Simulation summary

When CrFeP [P21/m, No. 11] is calculated with r2SCAN, the magnetic moment per formula unit is 0.00 μB.
We ran r2SCAN on W2Fe3Si [P63/mmc, No. 194] and found that its magnetic moment is 7.35 μB/formula unit.
When NbTeF2 [Immm, No. 71] is calculated with r2SCAN+rVV10, the total moment μ_tot is 0.00 μB per formula unit.
When NaLi3Ba [Cm] is calculated with r2SCAN, the net moment per formula unit is 0.00 μB.